{"formula": "CoAlGe(100) surface", "sg": "P4/nmm", "case": "film thickness 5.8 Å", "xc": "PBEsol+DMFT", "electronic heat capacity coefficient γ [mJ/(mol K²)]": 11.424}
{"formula": "Mg2Rh", "sg": "C2/m", "xc": "PBEsol+DMFT", "electronic heat capacity coefficient γ [mJ/(mol K²)]": 2.241}